Simulation summary

Ba(BF4)F [Pmn2_1, No. 31] was studied in GGA-PBE, where its D_calc equals 4.03 g/cc, its decomposition energy (negative if stable) equals 3 meV per atom and its cohesive energy per atom equals 5.37 eV per atom.